Computed values

Ag4InBi in F-43m, no. 216 by r2SCAN => calculated band gap 0.00 eV
Y2Pd2In in Cmmm by r2SCAN => calculated band gap 0.00 eV
Ag3ReI2Cl6 in C2/m, no. 12 by HSE06 => calculated band gap 0.00 eV
Ba16Zr7RuO32 in P4/mmm, no. 123 by r2SCAN0 => calculated band gap 3.51 eV
KNCO in R3m, no. 160 by GW (G₀W₀@r2SCAN) => calculated band gap 7.79 eV
K2CoPt2S4 in C2/m, no. 12 by HSE06 => calculated band gap 1.93 eV
GaP0.375As0.625 in P63mc, random alloy by HSE06 => calculated band gap 1.68 eV
(NH4)2S2O5 in Pnma, no. 62 by HSE06 => calculated band gap 4.99 eV
RaHAt in P4/nmm, no. 129 by HSE06 => calculated band gap 3.66 eV
Lu2SSe2 in Immm by HSE06 => calculated band gap 1.80 eV
HfZr in P-6m2, no. 187 by r2SCAN => calculated band gap 0.00 eV
Cd4SeTeS2 in Amm2, no. 38 by PBE0@PBE => calculated band gap 1.83 eV
HfSnTe4 in Cmc2_1, no. 36 by r2SCAN+rVV10 => calculated band gap 0.35 eV
C4H5BrAtN3 in P-1, no. 2 by DD-r2SCANH => calculated band gap 3.81 eV
SrAlON in Pca2_1, no. 29 by HSE06 => calculated band gap 3.34 eV
UZr2C3 in P-3m1, no. 164 by r2SCAN => calculated band gap 0.00 eV
YPtGa6 in P4/mmm, no. 123 by r2SCAN => calculated band gap 0.00 eV
MgRhNi2C in P4/mmm, no. 123 by SCAN => calculated band gap 0.00 eV
LiSc2OsO6 in P21/c, +1.5% biaxial strain in the (001) plane, other dimensions held by GW (G₀W₀@r2SCAN) => calculated band gap 1.96 eV
IrRh5Ni3 in P31m, no. 157, using the Co5IrNi3 cell parameters by r2SCAN+rVV10 => calculated band gap 0.00 eV
Ba2RhTiO6 in Fm-3m, no. 225 by HSE06 => calculated band gap 0.00 eV
In2V0.125Ti0.875O5 in Pnma, no. 62, disordered solid solution by HSE06 => calculated band gap 2.32 eV
CoCr3Te8 in C2/m, no. 12 by HSE06 => calculated band gap 0.00 eV
Y6In3PN2 in C2/m by r2SCAN+SOC => calculated band gap 0.00 eV